r²SCAN+rVV10 run on trigonal Ba2BiI2K (space group P-3m1) finished: total magnetic moment per formula unit = 0.00 μB
HSE06 run on trigonal FePb2Se2Te (space group P3m1) (remark: another spin order may be lower) finished: total magnetic moment per formula unit = 3.97 μB